Computed values

Li2 Mo1 Te2 (space group R-3c) | r2SCAN+rVV10 | shear modulus of elasticity: 16 GPa | elastic modulus (E): 40 GPa
Ba3AgSn3 (space group Imm2) | r2SCAN+rVV10 | shear modulus of elasticity: 17 GPa | elastic modulus (E): 43 GPa
B4 Fe1 Lu1 (space group Pbam) | r²SCAN | shear modulus of elasticity: 198 GPa | elastic modulus (E): 451 GPa
Ni3 S1 Se3 V1 (space group R3m) | r²SCAN | shear modulus of elasticity: 23.2 GPa | elastic modulus (E): 59.6 GPa | ν: 0.28 | density ρ: 5.28 g/cm^3 | bulk modulus (K): 45.8 GPa | elastic anisotropy index Aᵁ: 0.49
Fe3 N3 Ti2 (space group I4/mmm) | r²SCAN | shear modulus of elasticity: 112 GPa | elastic modulus (E): 267 GPa
Ga1 Ni16 Y2 (space group R3m) | r²SCAN | shear modulus of elasticity: 79.8 GPa | elastic modulus (E): 207 GPa | ν: 0.30 | density ρ: 8.39 g/cm^3 | bulk modulus (K): 170 GPa | elastic anisotropy index Aᵁ: 0.11
titanium(II) selenide (TiSe) (space group Pnma) | r2SCAN+rVV10 | shear modulus of elasticity: 71 GPa | elastic modulus (E): 175 GPa
Ba2 C2 Rh1 (space group P-3m1) | r²SCAN | shear modulus of elasticity: 13.9 GPa | elastic modulus (E): 38.7 GPa | ν: 0.40 | density ρ: 5.66 g/cm^3 | bulk modulus (K): 55.2 GPa | elastic anisotropy index Aᵁ: 57
In2 Pt2 Sc1 (space group Pmmn) | r²SCAN | shear modulus of elasticity: 37.3 GPa | elastic modulus (E): 101 GPa | ν: 0.36 | density ρ: 11 g/cm^3 | bulk modulus (K): 119 GPa | elastic anisotropy index Aᵁ: 0.24
Cu1 Mg2 Pt1 (space group Fm-3m) | r2SCAN+rVV10 | shear modulus of elasticity: 38 GPa | elastic modulus (E): 101 GPa
Sr3MnGe2O9 (space group P-3m1) | r²SCAN | shear modulus of elasticity: 133 GPa | elastic modulus (E): 324 GPa
Ba4 K1 O1 Sb3 (space group I4/mcm) | r2SCAN+rVV10 | shear modulus of elasticity: 19.2 GPa | elastic modulus (E): 47.3 GPa | ν: 0.23 | density ρ: 4.98 g/cm^3 | bulk modulus (K): 29.3 GPa | elastic anisotropy index Aᵁ: 0.07
Ba4 S1 Se1 Te2 (space group P2/m) | r2SCAN+rVV10 | shear modulus of elasticity: 21.4 GPa | elastic modulus (E): 53.9 GPa | ν: 0.26 | density ρ: 4.93 g/cm^3 | bulk modulus (K): 37.3 GPa | elastic anisotropy index Aᵁ: 1.2
Ti1 V2 W5 (space group I4/mmm) | r²SCAN | shear modulus of elasticity: 68.3 GPa | elastic modulus (E): 188 GPa | ν: 0.38 | density ρ: 14.7 g/cm^3 | bulk modulus (K): 258 GPa | elastic anisotropy index Aᵁ: 0.27
LaPdSb (space group P63/mmc) | r2SCAN+rVV10 | shear modulus of elasticity: 35.8 GPa | elastic modulus (E): 94.6 GPa | ν: 0.32 | density ρ: 8.07 g/cm^3 | bulk modulus (K): 84.2 GPa | elastic anisotropy index Aᵁ: 0.30
Cr1 F6 Li1 (space group R-3) | r2SCAN+U | shear modulus of elasticity: 20 GPa | elastic modulus (E): 44 GPa
Fe2TiSb (space group Fm-3m) | r²SCAN | shear modulus of elasticity: 92 GPa | elastic modulus (E): 230 GPa
As1 Ni5 Ti1 (space group P4/mmm) | r²SCAN | shear modulus of elasticity: 66.8 GPa | elastic modulus (E): 179 GPa | ν: 0.34 | density ρ: 8.08 g/cm^3 | bulk modulus (K): 187 GPa | elastic anisotropy index Aᵁ: 0.58
CdCN3H6I3 (space group Cc) | r2SCAN+rVV10 | shear modulus of elasticity: 4.4 GPa | elastic modulus (E): 11.6 GPa | ν: 0.33 | density ρ: 3.54 g/cm^3 | bulk modulus (K): 11.1 GPa | elastic anisotropy index Aᵁ: 1.6
MnAl6 (space group Cmcm) | r²SCAN | shear modulus of elasticity: 69.1 GPa | elastic modulus (E): 165 GPa | ν: 0.20 | density ρ: 3.39 g/cm^3 | bulk modulus (K): 90.9 GPa | elastic anisotropy index Aᵁ: 0.25; vs lab value: density = 3.27 g/cm³ (single crystal, contains slight Zn, Zn0.03Mn0.96Al6)
Bi1 Co1 O6 Ru1 (space group P312) | r2SCAN+U | shear modulus of elasticity: 73.9 GPa | elastic modulus (E): 187 GPa | ν: 0.27 | density ρ: 7.39 g/cm^3 | bulk modulus (K): 126 GPa | elastic anisotropy index Aᵁ: 0.59
Al1 Sc1 Sn1 (space group Cmcm) | r²SCAN | shear modulus of elasticity: 34.3 GPa | elastic modulus (E): 89.5 GPa | ν: 0.30 | density ρ: 4.98 g/cm^3 | bulk modulus (K): 74.6 GPa | elastic anisotropy index Aᵁ: 1.9
orthorhombic calcium metatantalate | r²SCAN | shear modulus of elasticity: 85 GPa | elastic modulus (E): 213 GPa
Ir2 Nb5 V1 (space group P-4m2) | r²SCAN | shear modulus of elasticity: 111 GPa | elastic modulus (E): 289 GPa | ν: 0.30 | density ρ: 11.3 g/cm^3 | bulk modulus (K): 235 GPa | elastic anisotropy index Aᵁ: 0.46